Simulation summary

trigonal BaSr₃Mn₄O₁₂ in P-3m1 by r²SCAN+U, with HSE06's ε∞ => highest vibration at Γ, with the longitudinal shift 812 cm⁻¹, largest principal refractive index 2.50
triclinic Na₈Cu₄Ti₃SnO₁₆ in P-1 by r²SCAN+U, with HSE06's ε∞ => highest vibration at Γ, with the longitudinal shift 678 cm⁻¹, static birefringence 2.85